According to HSEsol, Ta4WRe (P4/mmm) has a unit cell volume of 99.63 Å³ and a number of atoms in the cell of 6.

At the r2SCAN meta-GGA level, Ga6N2P2BiSb (P1) shows a volume of the conventional unit cell (12 atoms) of 233.3 Å³ and a volume per atom of 19.44 Å³.

At the r2SCAN meta-GGA level, rhombohedral Sc4NiRu2In (R-3m, rhombohedral) shows a cell volume (hexagonal axes) of 419.3 Å³ and a number of formula units Z of 3.

According to r2SCAN+rVV10, Ba7Sb2Te4 (P1) has a cell volume (Z = 1) of 557.3 Å³.